Computed values

[r²SCAN] Ba4SrGaAl5 (P-6m2): hull distance = 20 meV/atom, cohesive energy = 3.11 eV atom⁻¹, N(EF) = 0.50 per eV per atom, unrenormalised electronic heat capacity coefficient = 13.0 mJ/(mol K²), calculated density = 4.05 g/cc
[r²SCAN] V₅Ru (#65): hull distance = 1 meV/atom, cohesive energy = 5.20 eV atom⁻¹, N(EF) = 0.92 per eV per atom, unrenormalised electronic heat capacity coefficient = 13.02 mJ/(mol K²), calculated density = 7.49 g/cc
[r²SCAN] Rh₂TaIn (#139): hull distance = 0.0 meV/atom, cohesive energy = 5.85 eV atom⁻¹, N(EF) = 0.42 per eV per atom, unrenormalised electronic heat capacity coefficient = 4.00 mJ/(mol K²), calculated density = 13.05 g/cc, formation energy E_f calculated with spin–orbit coupling (SOC) = -0.547 eV atom⁻¹
[r²SCAN] Co₃Pt (#123): hull distance = 89 meV/atom, cohesive energy = 4.99 eV atom⁻¹, N(EF) = 0.75 per eV per atom, unrenormalised electronic heat capacity coefficient = 7.08 mJ/(mol K²), calculated density = 12.71 g/cc, formation energy E_f calculated with spin–orbit coupling (SOC) = -0.024 eV atom⁻¹
[r2SCAN+rVV10] RbK₂SnSb₃ (#8): hull distance = 18 meV/atom, cohesive energy = 2.57 eV atom⁻¹, N(EF) = 0.015 per eV per atom, unrenormalised electronic heat capacity coefficient = 0.28 mJ/(mol K²), calculated density = 4.01 g/cc, formation energy E_f calculated with spin–orbit coupling (SOC) = -0.492 eV atom⁻¹
[r²SCAN] Mg₅TiZn₆ (#65): hull distance = 64 meV/atom, cohesive energy = 1.93 eV atom⁻¹, N(EF) = 0.37 per eV per atom, unrenormalised electronic heat capacity coefficient = 10.6 mJ/(mol K²), calculated density = 4.62 g/cc
[r²SCAN] Mg2ZnSi2 (P-1): hull distance = 111 meV/atom, cohesive energy = 2.88 eV atom⁻¹, N(EF) = 0.18 per eV per atom, unrenormalised electronic heat capacity coefficient = 2.05 mJ/(mol K²), calculated density = 3.17 g/cc
[r²SCAN] Ag₄Al (#87): hull distance = 36 meV/atom, cohesive energy = 3.04 eV atom⁻¹, N(EF) = 0.27 per eV per atom, unrenormalised electronic heat capacity coefficient = 3.25 mJ/(mol K²), calculated density = 9.08 g/cc
[r²SCAN] Sc₂TaB₆ (#191): hull distance = 0.0 meV/atom, cohesive energy = 6.86 eV atom⁻¹, N(EF) = 0.17 per eV per atom, unrenormalised electronic heat capacity coefficient = 3.60 mJ/(mol K²), calculated density = 6.49 g/cc, formation energy E_f calculated with spin–orbit coupling (SOC) = -0.955 eV atom⁻¹
[r²SCAN] V₃NiPt₄ (#47): hull distance = 55 meV/atom, cohesive energy = 5.71 eV atom⁻¹, N(EF) = 0.78 per eV per atom, unrenormalised electronic heat capacity coefficient = 14.72 mJ/(mol K²), calculated density = 14.71 g/cc, formation energy E_f calculated with spin–orbit coupling (SOC) = -0.527 eV atom⁻¹
[r²SCAN] La₂Ni₃GaSn₄ (#115): hull distance = 73 meV/atom, cohesive energy = 4.34 eV atom⁻¹, N(EF) = 0.42 per eV per atom, unrenormalised electronic heat capacity coefficient = 9.9 mJ/(mol K²), calculated density = 7.89 g/cc, formation energy E_f calculated with spin–orbit coupling (SOC) = -0.565 eV atom⁻¹
[r²SCAN] YNi₄Cu (#187): hull distance = 2 meV/atom, cohesive energy = 4.71 eV atom⁻¹, N(EF) = 0.80 per eV per atom, unrenormalised electronic heat capacity coefficient = 11.34 mJ/(mol K²), calculated density = 7.97 g/cc